Calculated properties

Sr2AuAs (Fm-3m) / DFT-LDA / unit cell volume (16 atoms) 406.2 Å³ / volume per atom 25.39 Å³
Zr2Ag (I4/mmm, tetragonal) / MEAM (force field) / unit cell volume 127.4 Å³ / number of formula units Z 2
InScO3 (P6_3/mmc, hexagonal) / DFT-LDA / unit cell volume 123.2 Å³ / number of atoms in the cell 10
HfSi (hafnium monosilicide) (Fm-3m, cubic) / DFT-LDA / unit cell volume 145.5 Å³ / number of formula units Z 4